{"formula": "Al3PAs2", "sg": "I-4m2", "xc": "PET-OMAD-S (machine-learned potential)", "lowest ω_opt(Γ) (< 0 if imaginary) [1/cm]": 83.05, "coefficient of linear expansion at 300 K averaged over the three principal axes [ppm/°C]": 3.708, "Grüneisen constant γ at 300 K": 0.490, "Cp at 300 K [J/(mol K)]": 130.50, "absolute entropy at 298.15 K [J/(mol K)]": 156.54}